Simulation summary

InSbSe [Pm]; r²SCAN; volume of the unit cell: 209.9 Å³; number of atoms in the cell: 6
NiFe [R-3m]; EAM (force field); unit cell volume (hexagonal axes): 67.43 Å³; number of formula units Z: 3
MoP [P6₃/mmc, no. 194]; PBEsol; unit cell volume: 56.52 Å³; number of formula units Z: 2
MgTa₂O₆ [C2/m, no. 12]; PET-OMAD-S (machine-learned potential); unit cell volume (18 atoms): 222.2 Å³; volume per atom: 12.34 Å³
SnPb₃STe₃ [P3m1, no. 156]; PBEsol; volume of the conventional unit cell (8 atoms): 310.4 Å³; volume per atom: 38.80 Å³
TeSe₃O₈ [C2, no. 5]; r²SCAN; conventional cell volume (Z = 2): 343.2 Å³
In₃SiCP₂N [Pm, no. 6]; MACE-MPA-0 (machine-learned potential); volume of the conventional unit cell: 145.5 Å³; number of formula units Z: 1
C₁₀HgMn₂O₁₀ [P-1, no. 2]; r2SCAN+rVV10; cell volume V: 338.9 Å³; number of atoms in the cell: 23; volume per atom: 14.73 Å³
Zr₂MoAu [P4/mmm, no. 123]; LDA; cell volume: 72.60 Å³; number of atoms in the cell: 4; volume per atom: 18.15 Å³
Li2WPd9 [P4/mmm]; r2SCAN+SOC; cell volume V: 174.8 Å³; number of atoms in the cell: 12
MoRh [P4/mmm, no. 123]; r²SCAN; unit cell volume: 28.96 Å³; number of formula units Z: 1
Bi₂SSeTe [P2₁/m, no. 11]; rev-vdW-DF2; unit cell volume (Z = 2): 304.5 Å³
H₂HfMoO₆ [R-3, no. 148]; PET-MAD-S 1.6 (machine-learned potential); cell volume (hexagonal axes, 30 atoms): 269.5 Å³
C₁₄H₄Se₁₂ [P-1, no. 2]; r2SCAN+D3(BJ); cell volume V (30 atoms): 516.5 Å³
YMnIr₂Al [I-4m2, no. 119]; AM05 (remark: not the ground state); volume of the unit cell (10 atoms): 173.5 Å³
Sc3As2S [Immm]; PET-MAD-S 1.6 (machine-learned potential); volume of the unit cell: 235.4 Å³; number of formula units Z: 2